r2SCAN+rVV10 run on Ca6P3F [Cmc21] finished: unit-cell volume = 1031 Å³, number of formula units Z = 4, volume per atom = 25.77 Å³
hybrid DFT (HSE06) run on PbGe2Si2 [R3m] finished: unit-cell volume (hexagonal axes, 30 atoms) = 743.2 Å³
DFT (r2SCAN) run on SrCu2F6 [P21/c] finished: unit cell volume = 482.0 Å³, number of formula units Z = 4, volume per atom = 13.39 Å³
r2SCAN+rVV10 run on CuNiGe3O8 [Cm] finished: unit-cell volume (26 atoms) = 263.8 Å³, volume per atom = 10.15 Å³
r2SCAN+D3(BJ) run on ZrW2MoSe3S5 [Pm] finished: unit cell volume = 239.0 Å³, number of formula units Z = 1
DFT (PBEsol) run on GaVO4 [I-4] (remark: doubtful: two programs disagree under PBEsol) finished: unit cell volume = 244.7 Å³, number of atoms in the cell = 12
DFT (PBEsol) run on VS [P-6m2] finished: unit cell volume = 25.71 Å³, number of formula units Z = 1, volume per atom = 12.86 Å³
DFT (PBE) run on Ga4PAs3 [P3m1] finished: volume of the unit cell = 183.8 Å³, number of formula units Z = 1, volume per atom = 22.98 Å³
MS2 run on B2 LuIr finished: unit cell volume = 36.17 Å³, number of formula units Z = 1
DFT (PBE) run on BaFeZnAs2 [Pnma] finished: volume of the conventional unit cell (20 atoms) = 450.4 Å³
DFT (r2SCAN) run on Ni2Be9B [R3m] finished: conventional cell volume (hexagonal axes) = 280.1 Å³, number of formula units Z = 3, volume per atom = 7.780 Å³
r2SCAN+D3(BJ)-ATM+SOC run on PtSSe [C2/m] finished: cell volume (12 atoms) = 258.8 Å³
DFT (r2SCAN) run on SrPtSbF [P4/nmm] finished: cell volume = 168.7 Å³, number of atoms in the cell = 8
DFT (PBEsol) run on Cu2ScPd [P4/mmm] finished: cell volume (4 atoms) = 57.61 Å³
GFN1-xTB (tight binding) run on SnMo3SSe7 [P3m1] (remark: doubtful: it relaxed to a cell whose proportions differ from the given one's by over 8%) finished: cell volume (Z = 1) = 235.6 Å³
PET-OMAD-S (machine-learned potential) run on rock-salt YSe [Fm-3m] finished: unit cell volume = 184.2 Å³, number of atoms in the cell = 8
optB88-vdW run on L12 TiPt3 finished: cell volume (Z = 1) = 61.73 Å³
DFT (r2SCAN) run on NaRhSeS [R3m] finished: conventional cell volume (hexagonal axes) = 232.4 Å³, number of atoms in the cell = 12, volume per atom = 19.37 Å³
DFT (PBEsol) run on YAu [Cmcm] finished: cell volume V = 184.5 Å³, number of atoms in the cell = 8
DFT (r2SCAN) run on SrTa4O11 [P6322] finished: unit cell volume (Z = 2) = 419.8 Å³
PET-MAD-S 1.6 (machine-learned potential) run on B20 NiSi finished: unit cell volume = 89.36 Å³, number of formula units Z = 4, volume per atom = 11.17 Å³
DFT (r2SCAN) run on YPt2Pd3 [R-3m] finished: cell volume V (hexagonal axes) = 591.8 Å³, number of atoms in the cell = 36, volume per atom = 16.44 Å³
EAM (force field) run on NiCu5 [C2/m] finished: volume of the unit cell (Z = 2) = 140.2 Å³
r2SCAN+rVV10 run on Tl2SrGeI6 [R3] finished: unit-cell volume (hexagonal axes, 30 atoms) = 1279 Å³, volume per atom = 42.64 Å³
DFT (PBE) run on HfNiSi4 [C2/m] finished: conventional cell volume (Z = 2) = 187.8 Å³
DFT (r2SCAN) run on ordered Cd0.5Zn0.5S [R3m] finished: conventional cell volume (hexagonal axes) = 268.7 Å³, number of atoms in the cell = 12, volume per atom = 22.40 Å³
AM05 run on InGa4AlSb6 [P3m1] finished: unit cell volume (12 atoms) = 359.2 Å³, volume per atom = 29.93 Å³
DFT (r2SCAN) run on Y5Si2Sb2 [Cmce] finished: volume of the unit cell = 940.3 Å³, number of formula units Z = 4
DFT (r2SCAN) run on stannite Cu2HgSnSe4 [I-42m] finished: unit-cell volume = 395.5 Å³, number of atoms in the cell = 16, volume per atom = 24.72 Å³
hybrid DFT (HSE06) run on Zr8NiPtGa2 [P422] finished: conventional cell volume = 238.2 Å³, number of formula units Z = 1
rigid-ion Morse (force field) run on BaCa2Ti3O9 [Cmmm] finished: cell volume (30 atoms) = 356.1 Å³
DFT (r2SCAN) run on Ta2Mo2C3 [C2/m] finished: cell volume = 166.9 Å³, number of formula units Z = 2, volume per atom = 11.92 Å³